DFT results

compound & symmetry & functional & result \\
\hline
vanadium palladium nickel germanide VPdNi$_2$Ge$_2$ & P4mm & PBEsol & unit cell volume 78.65 Å³; number of formula units Z 1 \\
body-centered cubic potassium metal & - & PBE & unit cell volume 144.0 Å³; number of atoms in the cell 2 \\
molybdenum zinc oxide MoZnO$_2$ & R-3m & PBEsol & cell volume (hexagonal axes, Z = 3) 138.5 Å³; volume per atom 11.54 Å³ \\
lithium calcium vanadium oxide LiCaVO$_4$ & P1 & r2SCAN & conventional cell volume (Z = 2) 172.2 Å³ \\
Y3RhPt2ZnIn2 & Amm2 & r2SCAN & unit-cell volume 374.2 Å³; number of atoms in the cell 18; volume per atom 20.79 Å³ \\
MgSe (magnesium selenide) & I4/m & r2SCAN+rVV10 & unit-cell volume 2029 Å³; number of atoms in the cell 96 \\
Zn2Si & R-3m & r2SCAN+rVV10 & volume of the unit cell (hexagonal axes) 287.2 Å³; number of atoms in the cell 18; volume per atom 15.95 Å³ \\
ZnSeO$_3$ (zinc selenite) & Pbca & PBE & cell volume (Z = 8) 578.4 Å³ \\
SnGe3 & P-6m2 & PBE & unit cell volume (8 atoms) 215.1 Å³ \\
Mg2LuAs2 & P-3m1 & LDA & volume of the conventional unit cell (Z = 1) 102.4 Å³; volume per atom 20.47 Å³ \\
lutetium zinc oxide Lu$_2$ZnO$_4$ & Fddd & r2SCAN & volume of the conventional unit cell 732.5 Å³; number of formula units Z 8 \\
Al$_4$CN$_2$S & I-42m & r2SCAN & conventional cell volume 201.3 Å³; number of atoms in the cell 16; volume per atom 12.58 Å³ \\